Simulation summary

- V2CAs2 (R-3m), -1.5% isotropic strain within the (0001) plane: PBEsol+DMFT electronic heat capacity coefficient γ 10.140 mJ/(mol K²)
- Cu2Br3Cl (Pm), on the lattice of Ag2Br3Cl: PBEsol+DMFT (remark: doubtful: the run may have ended in a false, metastable or unconverged electronic or spin state) electronic heat capacity coefficient γ 13.290 mJ/(mol K²)
- MoV2Se6 (P-1): PBEsol+DMFT electronic heat capacity coefficient γ 15.678 mJ/(mol K²)
- Au3MnTi4 (P4/mmm): PBEsol+DMFT electronic heat capacity coefficient γ 26.704 mJ/(mol K²)
- FeSmGe (P4/nmm): PBEsol+DMFT electronic heat capacity coefficient γ 9.549 mJ/(mol K²)
- Ti3Y5N8 (R-3m), -0.8% strain applied along the [1-100] axis: PBEsol+DMFT electronic heat capacity coefficient γ 13.28 mJ/(mol K²)
- Fe2Mn2ZrHfP4 (C222): PBEsol+DMFT electronic heat capacity coefficient γ 16.90 mJ/(mol K²)
- GaNb4C2P (P-6m2), 4.5 GPa: PBEsol+DMFT electronic heat capacity coefficient γ 7.552 mJ/(mol K²)
- VMg2Sb3 (Cmcm): PBEsol+DMFT electronic heat capacity coefficient γ 4.338 mJ/(mol K²)
- Mg3HfTi2Ag6 (Cmmm): PBEsol+DMFT electronic heat capacity coefficient γ 38.71 mJ/(mol K²)
- Gd3TiO (P-4m2): PBEsol+DMFT electronic heat capacity coefficient γ 12.830 mJ/(mol K²)
- HfZrNi4 (P-3m1): PBEsol+DMFT electronic heat capacity coefficient γ 14.226 mJ/(mol K²)